## Rh2Mg2Ca (P4/mbm, tetragonal)
r²SCAN results
rhodium 4d occupation number per atom: 9.0
centre of gravity of the occupied Rh 4d states with respect to the Fermi energy: -1.64 eV

## C16H12N3O4Re (P-1, triclinic)
r²SCAN+rVV10 results
average electron effective mass: 15.00 mₑ

## AlCoO3 (R-3, rhombohedral)
r²SCANh results
net magnetic moment μ: 0.00 Bohr magnetons per atom

## Ag5AcBa2Se6 (C2/m, monoclinic)
r²SCAN+rVV10 results
distance to the convex hull: 0.0 meV/atom
crystal binding energy relative to isolated atoms: 4.09 eV per atom
crystallographic density Dx: 6.79 g/cm³
formation energy per atom including spin-orbit coupling: -1.203 eV per atom